First-principles data

compound	space group	theory	result
Tl2NpSnS4	P2/m, No. 10	r²SCAN+rVV10	unit cell volume 212.6 Å³; number of atoms in the cell 8; volume per atom 26.58 Å³
MgHg2S3	Cmc2_1, No. 36	DFT-PBEsol	unit cell volume 584.4 Å³; number of formula units Z 4
Li3V2FeO6	P-1, No. 2	PBE+U	unit cell volume (12 atoms) 112.9 Å³; volume per atom 9.410 Å³
Zr2TiAu	P4/mmm, No. 123	MS1	unit cell volume (4 atoms) 79.77 Å³; volume per atom 19.94 Å³
Sc2O3	R-3c, No. 167	SevenNet-0 (machine-learned potential)	unit cell volume (hexagonal axes) 358.4 Å³; number of atoms in the cell 30
CaGa2Se4	I-4, No. 82	PW91	unit cell volume 381.1 Å³; number of atoms in the cell 14
Sc2Se	Pnma, No. 62	DFT-r2SCAN	unit cell volume 245.6 Å³; number of formula units Z 4
ordered Mg0.25Zn0.75O	Cm, No. 8	r²SCANh	unit cell volume (16 atoms) 187.8 Å³
CsIn	Fd-3m, No. 227	DFT-PBEsol	unit cell volume 590.1 Å³; number of formula units Z 8; volume per atom 36.88 Å³
LuPd2Al	Fm-3m, No. 225	DFT-PBE	unit cell volume (Z = 4) 280.8 Å³
InGaAl4N6	Cm	DFT-PBEsol	unit cell volume (24 atoms) 272.6 Å³; volume per atom 11.36 Å³
rock-salt AgF	-	DFT-PBE	unit cell volume (Z = 4) 126.5 Å³
CaAgPb	P-6m2, No. 187	DFT-r2SCAN	unit cell volume (Z = 3) 231.5 Å³
Nd3Cu3Bi4	I-43d, No. 220	DFT-PBE	unit cell volume (40 atoms) 1002 Å³; volume per atom 25.04 Å³
L12-ordered Cu3Ag	-	DFT-r2SCAN	unit cell volume 51.75 Å³; number of formula units Z 1
PdPtGe	I-4m2, No. 119	rVV10	unit cell volume (6 atoms) 105.7 Å³
Tl4CdNb2O8	P-4, No. 81	DFT-HSE06	unit cell volume (15 atoms) 373.6 Å³
InGaSb4	Cm, No. 8	r²SCAN+rVV10	unit cell volume 4850 Å³; number of formula units Z 26
SnNbO4	Cm, No. 8	DFT-r2SCAN	unit cell volume (Z = 4) 317.5 Å³
BaAl2ZrO6	P4/mmm, No. 123	DFT-PBE	unit cell volume 107.9 Å³; number of atoms in the cell 10
Mo3SiGe5	C2, No. 5	DFT-PBEsol	unit cell volume (18 atoms) 262.3 Å³
K3MgZn2P3O12	C2, No. 5	SevenNet-l3i5 (machine-learned potential)	unit cell volume 697.5 Å³; number of atoms in the cell 42; volume per atom 16.61 Å³
AlN	-	DFT-r2SCAN	unit cell volume (4 atoms) 41.62 Å³; volume per atom 10.40 Å³
Cu3SbTe3	R-3, No. 148	r²SCAN+rVV10	unit cell volume (hexagonal axes) 1016 Å³; number of atoms in the cell 42
ordered Ga0.2Al0.8N	Cmc2_1, No. 36	DFT-r2SCAN	unit cell volume 423.6 Å³; number of atoms in the cell 40
Li2TaAsO6	R3, No. 146	MACE-MPA-0 (machine-learned potential)	unit cell volume (hexagonal axes, 30 atoms) 298.7 Å³; volume per atom 9.955 Å³
Pd7Ag	Fm-3m	r²SCAN-L	unit cell volume 496.8 Å³; number of atoms in the cell 32
Ru2RhNi2Al5	P4mm, No. 99	DFT-r2SCAN	unit cell volume 126.9 Å³; number of atoms in the cell 10
Ba2Cu3RhF12	R-3m, No. 166	DFT-r2SCAN	unit cell volume (hexagonal axes, Z = 3) 783.5 Å³
litharge (PbO)	-	DFT (LDA)	unit cell volume (4 atoms) 75.33 Å³
K2LiAlH3F3	R3m, No. 160	DFT-r2SCAN	unit cell volume (hexagonal axes, 30 atoms) 359.4 Å³; volume per atom 11.98 Å³
SnSi5	Imm2, No. 44	DFT-PBEsol	unit cell volume 265.2 Å³; number of atoms in the cell 12